Crystal  Space group  System  Functional  Remark  (+/0) donor level above the valence band [eV]  (+/0) donor level below the conduction band [eV]  (0/-) acceptor level above the valence band [eV]  (0/-) acceptor level below the conduction band [eV]
HgP2  P43212  P vacancy, site 8b at 0.02 0.02 0.63  HSE06 hybrid DFT  further charges may be stable  0.46  1.35  0.74  1.07